First-principles data

| Formula | Space group | Case | Method | Remark | Result | expt. |
|---|---|---|---|---|---|---|
| TiPo | P63/mmc | - | DFT (r2SCAN) | - | highest magnetic moment on any atom 1.55 μ_B; saturation magnetic polarisation J_s 0.00 T; absolute spin polarisation at the Fermi level 0.00 % | - |
| GdCd3 | P63/mmc | - | DFT (r2SCAN) | - | highest magnetic moment on any atom 7.26 μ_B; saturation magnetic polarisation J_s 0.00 T; absolute spin polarisation at the Fermi level 0.00 %; E(lowest non-FM order) − E(FM) -23 meV per magnetic atom | - |
| RhCoHgAl | F-43m | - | hybrid DFT (HSE06) | doubtful: it includes the strain energy of another functional's geometry | E_form -0.30 eV per atom | - |
| InTaO4(110) (P2/c)/Gd2O3(110) (Ia-3) | - | - | r2SCAN+rVV10 | - | interface separation energy 2.74 J/m^2; shortest interatomic distance across the interface 1.96 angstrom; interface dipole (ID) 2.01 eV | - |
| TiIr2 | Fd-3m | - | DFT (LDA) | doubtful: it includes the strain energy of another functional's geometry | E_form -0.34 eV per atom | - |
| GaAlTe3 | Cc | - | r2SCAN+rVV10 and r2SCAN | - | strongest infrared line wavenumber 350 cm^-1; intensity of the strongest IR band 232 km/mol; infrared intensity sum 1181 km/mol; highest polar longitudinal optical phonon frequency 363 cm^-1 | - |
| Cr2(SO4)3 | R-3 | - | DFT (r2SCAN) | - | cohesive energy E_coh 4.66 eV per atom | - |
| LiFe6Ge4 | R-3m | - | r2SCAN+DMFT at 600 K with a fixed double counting, paramagnetic | - | band gap of the paramagnetic state from DMFT 0.0 eV; largest unscreened (instantaneous) local moment along one axis within DMFT 2.14 μ_B; maximum single-axis long-lived local moment of the paramagnetic phase from DMFT 1.40 μ_B | - |
| PdSeO3 | Pnma | for T = 300 K | DFT (r2SCAN) | - | lattice thermal conductivity κ_L in the a direction 5.3 W/mK; lattice thermal conductivity along the b axis 12 W/mK; κ_ph ∥ c 3.4 W/mK | - |
| Si | Ia-3 | for T = 300 K | DFT (r2SCAN) | metallic, and in good metals electrons carry most of the heat; the lattice part leaves out scattering by electrons, so may be too high | phonon thermal conductivity of the isotopically pure crystal 37 W/mK; constant-volume heat capacity 1.84 MJ/(m³ K); heat-capacity-weighted mean anharmonic linewidth relative to frequency (%) 0.42; size of cubic forces relative to harmonic forces in per cent for classical thermal motion 17 | - |
| Ga3BN4 | Cm | p-type conduction | r2SCAN+SOC | - | (PF/τ)_max (300 K) 5.8 ×10¹⁰ W/(m K² s); (PF/τ)_max (600 K) 24 ×10¹⁰ W/(m K² s); (PF/τ)_max (900 K) 49 ×10¹⁰ W/(m K² s) | - |
| monolayer Bi2Te3 on Ti(11-20) | - | - | r2SCAN+rVV10 | the sheet didn't stay whole | unrelaxed W_sep 4.526 J/m^2; interfacial spacing 1.31 angstrom; work function Φ of the contact 3.356 eV; vacuum level shift on adding the 2D layer 1.182 eV | - |
| InxGa1−xP (x = 0.4375)/GaAs heterojunction, pseudomorphic on GaAs(001) | - | - | HSE06+SOC | - | barrier height for electrons going from the first layer to the second layer -0.192 eV; barrier height for holes going from the first layer to the second layer -0.459 eV; computed band gap of the first layer 1.95 eV; computed band gap of the second layer 1.30 eV | - |
| ScInTe3 | P21/m | - | optB88-vdW | - | bulk modulus K 26 GPa | - |
| HfMnPd6 | P63/mmc | Cr on the Mn site, dopant: Cr, 25% | MGGAC | doubtful: the run may have ended in a false, metastable or unconverged electronic or spin state | D(E) averaged from about 0.4 eV below to about 0.4 eV above E_F 0.605 states/eV per atom; spin polarisation near the Fermi level 5.34 %; cell spin magnetic moment 12.46 μ_B; highest spin moment of any atom 4.196 μ_B | - |
| ZrFeAl3 | Pnma | - | DFT (r2SCAN) | metallic, and in good metals electrons carry most of the heat | K/G 1.64; longitudinal elastic wave velocity (v_l) 6.54 km/s; sound velocity v_T (shear mode) 3.79 km/s; mean sound velocity v_m 4.21 km/s; θ_D 493 K; amorphous limit of the lattice thermal conductivity 1.2 W/mK | - |
| FeAuO | Cm | - | DFT (r2SCAN) | - | elastic modulus c44 20.1 GPa; elastic modulus c55 11.9 GPa; elastic modulus c66 10.0 GPa; elastic modulus c15 1.4 GPa; elastic modulus c35 -6.4 GPa | - |
| perovskite KCoF3 | Pm-3m | - | HSE06+D3 | - | μ_spin(Co) 2.63 μ_B | ordered moment = 3.3 μB (perovskite, for Co) |
| P63/mmc Ru(0001) on P63/mmc MoTe2(0001) | - | - | r2SCAN+rVV10 | - | shortest interatomic distance across the interface 2.62 angstrom; interface dipole (ID) 0.772 eV | - |
| Nb3SeI3Br4 | P3m1 | - | r2SCAN+rVV10 | - | energy separation between the two highest valence bands 0.00 eV | - |
| ScFeSi | I4/mmm | (100)-oriented surface, d_slab = 7.7 Å | hybrid DFT (HSE06) | - | net magnetization 0.66 μB per atom | - |
| W2TeSe3 | Pm | - | r2SCAN+rVV10 | - | vacuum potential jump across the isolated layer 0.41 eV; out-of-plane distance between a layer's outermost nuclei 3.74 angstrom; strain ε of the layer when freed from the bulk -0.2 %; center-to-center distance between adjacent layers in the bulk 6.78 angstrom; minimum interatomic separation between neighbouring layers 3.63 angstrom | - |
| LaAu4ZnIn | I-4m2 | - | hybrid DFT (HSE06) | - | frequency of the lowest Γ-point optical mode (negative values denote imaginary frequencies) 24.80 cm^-1 | - |
| Sr2ZrPt4Sn3 | P-4m2 | - | DFT (r2SCAN) | - | hyperbolic window width 0.00 eV; average interband dielectric loss factor ε″ over the 800–2500 nm band 31 | - |